compound, symmetry, method, remark, net magnetic moment [μB per formula unit]
monoclinic CoF6Mg, P21/c, r2SCAN+U, the magnetic order is undecided, 1.00